DFT results

CdHgTe2 (P-4m2), 3 + 3 superlattice / HSE / calculated band gap 0.63 eV
Ag2In3La3Pt (No. 189) / r²SCAN / calculated band gap 0.00 eV
Si4W3 (No. 139) / HISS+SOC / calculated band gap 0.00 eV
CsO6VW (No. 46) / HSE / calculated band gap 4.06 eV
AgAl2CuS4 (No. 121) / r²SCAN+rVV10 / calculated band gap 1.82 eV
FeMg2O6Sb (No. 146) / HSE / calculated band gap 3.84 eV
Br3CsPb (No. 167), +3% (0001) biaxial strain, out-of-plane dimension fixed / evGW0@r²SCAN / calculated band gap 3.46 eV
AlC (P-3) / r²SCAN+rVV10 / calculated band gap 0.00 eV
O2Si (No. 230) / r²SCAN0 / calculated band gap 8.73 eV; vs experiment: O2Si (quartz, P3121): band gap 9.0 eV (approximate)
4H-CSi, at p = 15 GPa / r²SCAN / calculated band gap 2.64 eV; vs experiment: CSi (4H, P63mc) at ambient pressure: band gap 3.1 eV (298 K)
GaO3Si (No. 15) / HSE / calculated band gap 5.44 eV
C7F5N (No. 7) / MVS / calculated band gap 4.19 eV